Sn₃Y₄ (space group I4̄3d, #220) | DFT (r2SCAN) | density 5.88 g/cm³ | energy above competing phases -2 meV/atom | cohesive energy 4.64 eV/atom | states at Fermi level 0.10 per eV per atom
Y₂Na₃SbO₄ (space group P3̄m1, #164) | DFT (r2SCAN) | density 4.40 g/cm³ | energy above competing phases 56 meV/atom | cohesive energy 5.01 eV/atom | states at Fermi level 0.04 per eV per atom